Calculated properties

Pb2TlSe2F in P3m1 by r²SCAN+rVV10 => unit cell volume (6 atoms) 156.0 Å³, volume per atom 26.00 Å³
PbTl4Se3 in I4/mcm by PBE => unit cell volume (32 atoms) 956.5 Å³
MgYScPd3 in I4/mmm by LDA => unit cell volume (Z = 4) 419.2 Å³
SnRhTb in P-62m by r2SCAN => unit cell volume (Z = 3) 188.8 Å³
Cu2YSr2TlO7 in Pmm2 by r2SCAN => unit cell volume 173.2 Å³, number of atoms in the cell 13
TlWOI2Br2 in C2/m by LDA => unit cell volume 364.7 Å³, number of formula units Z 2, volume per atom 26.05 Å³
SrNa2GeO4 in Cmc2_1 by r2SCAN => unit cell volume (32 atoms) 436.8 Å³, volume per atom 13.65 Å³
LaSr2N2 in R-3m by r²SCAN+rVV10 => unit cell volume (hexagonal axes) 371.6 Å³, number of atoms in the cell 15
ZrHfLa4O10 in Amm2 by MACE-MPA-0 (machine-learned potential) => unit cell volume 573.9 Å³, number of formula units Z 2, volume per atom 17.93 Å³
Mn4SrCs2As4 in I4/mmm by r²SCAN+rVV10 => unit cell volume (22 atoms) 550.4 Å³, volume per atom 25.02 Å³
ZrHfO4 in P-4m2 by WC => unit cell volume (6 atoms) 66.26 Å³
Nb2Ta4Mo3 in P-3m1 by PET-OMAD-S (machine-learned potential) => unit cell volume (9 atoms) 150.4 Å³
CuLuNI in P3m1 by PET-OMAD-S (machine-learned potential) => unit cell volume 77.22 Å³, number of atoms in the cell 4
TaP in I4_1md by PET-OMAD-S (machine-learned potential) => unit cell volume (8 atoms) 123.6 Å³
Cu2Pd3Ba in P6/mmm by r2SCAN => unit cell volume 108.8 Å³, number of formula units Z 1
GaNi3Te2 in P6_3/mmc by LDA => unit cell volume 204.5 Å³, number of atoms in the cell 12, volume per atom 17.04 Å³
Al2SrGe2 in P-3m1 by r²SCAN+rVV10 => unit cell volume 114.5 Å³, number of formula units Z 1, volume per atom 22.89 Å³
SrGeOsO5 in C2/c by r2SCAN => unit cell volume (32 atoms) 416.0 Å³, volume per atom 13.00 Å³
Pd2InAl in Fm-3m by r2SCAN => unit cell volume (16 atoms) 254.4 Å³, volume per atom 15.90 Å³
In2BaSb4 in Pnma by r²SCAN+rVV10 => unit cell volume 911.7 Å³, number of atoms in the cell 28, volume per atom 32.56 Å³
Ni3Li2AsO8 in R-3 by r²SCAN+U => unit cell volume (hexagonal axes, 42 atoms) 401.5 Å³
TiCdN2 in I-42d by r2SCAN => unit cell volume 223.3 Å³, number of atoms in the cell 16
α-BeH2 in Ibam by revTPSS => unit cell volume (36 atoms) 280.4 Å³
K2TeO2F4 in I4/m by HSE06 => unit cell volume (18 atoms) 321.2 Å³, volume per atom 17.84 Å³